formula & symmetry & system & method & result \\
\hline
ThPd2Ge2 & I4/mmm & - & DFT (r2SCAN) & a-axis resistivity at 300 K 32 μΩ·cm; resistivity parallel to c at 300 K 14 μΩ·cm \\
GaSiZr & Cmcm & - & DFT (r2SCAN) & perceptual lightness L* 76; CIELAB a* (+ red, − green) -2; colour coordinate b* -5; C* (CIELAB color) 6 \\
MoO$_{4}$Zn & P2$_{1}$/c & -1.5% equibiaxial strain in (001) & DFT (r2SCAN) & lowest optical-branch frequency at the BZ center (negative for an imaginary mode) -25.59 cm-1; direction-averaged optical dielectric constant 2.330; static refractive index n(0) averaged over directions 1.526 \\
delafossite CuScO2 & R-3m & - & DFT (r2SCAN) & minimum copper–oxygen bond distance d$_{min}$ 1.82 Å; minimum scandium–oxygen bond distance d$_{min}$ 2.12 Å \\